Computed values

Compound  Symmetry  Functional  Result
tetragonal NaGaSe₂  I4̄2d, #122  LDA  unit cell volume (Z = 4) 403.1 Å³
orthorhombic Ca₂MnO₃  Immm, #71  r2SCAN+rVV10  unit cell volume 150.5 Å³; number of atoms in the cell 12
orthorhombic Ta₄Mo₂ZnGa₃  Amm2, #38  PET-OMAD-S (machine-learned potential)  unit cell volume 312.3 Å³; number of formula units Z 2
tetragonal CdCu₂SiSe₄  I4̄2m, #121  r2SCAN+rVV10  unit cell volume (Z = 2) 353.2 Å³
tetragonal MnHg₃  P4/mmm, #123  PET-OMat-S (machine-learned potential)  unit cell volume 85.96 Å³; number of atoms in the cell 4; volume per atom 21.49 Å³
tetragonal Be₄NiO₃  P4̄m2, #115  r2SCAN  unit cell volume (32 atoms) 236.8 Å³; volume per atom 7.400 Å³
monoclinic Ru₄SeS₇  Pm, #6  r2SCAN  unit cell volume 189.1 Å³; number of atoms in the cell 12
Ru2NiAl3  Pmmm  PBE  unit cell volume (12 atoms) 157.1 Å³